DFT results

## VCl3 [R-3]
revPBE results
remark: it relaxed far from the starting structure
conventional cell volume (hexagonal axes, 24 atoms): 826.8 Å³

## GeSc2S4 [C2/m]
PBEsol results
conventional cell volume: 292.7 Å³
number of atoms in the cell: 14
volume per atom: 20.91 Å³

## AgBrCl4 [Pccm]
PBE results
conventional cell volume: 529.0 Å³
number of formula units Z: 2

## OsIrGe [P4/nmm]
PBE results
conventional cell volume (6 atoms): 93.95 Å³

## Al [R-3m]
PET-OMAD-S (machine-learned potential) results
conventional cell volume (hexagonal axes, 36 atoms): 830.9 Å³

## NaKCl$_{2}$ [P4/mmm]
RPBE results
conventional cell volume: 123.3 Å³
number of formula units Z: 1
volume per atom: 30.82 Å³

## Hg$_{4}$OTe$_{3}$ [P3m1]
LDA results
conventional cell volume: 233.0 Å³
number of formula units Z: 1

## WOSe [P312]
r2SCAN+rVV10 results
conventional cell volume: 1158 Å³
number of formula units Z: 24

## NiAuIn$_{2}$ [P$\bar{3}$m1]
BEEF-vdW results
conventional cell volume (4 atoms): 84.42 Å³

## Na$_{3}$Ag$_{5}$Se$_{4}$ [P$\bar{4}$3m]
r²SCAN results
conventional cell volume: 270.4 Å³
number of formula units Z: 1

## LiCu$_{3}$ [R$\bar{3}$m]
LDA results
conventional cell volume (hexagonal axes, 12 atoms): 130.9 Å³

## PdPb$_{2}$ [I4/mcm]
RPBE results
conventional cell volume (12 atoms): 307.3 Å³